First-principles data

[r2SCAN-L] ordered WIn₀.₅Ga₀.₅O₄ (Imm2, No. 44): density of states within about 0.4 eV of the Fermi energy = 0.455 states/eV per atom
[r2SCAN+rVV10] Ga₂Ba₃As₄ (C2/c, No. 15): dE_g/dP = -2.8 meV/GPa, calculated hydrostatic deformation potential of the gap (dE_g/dlnV) = 0.12 eV, bulk modulus (K) = 42.2 GPa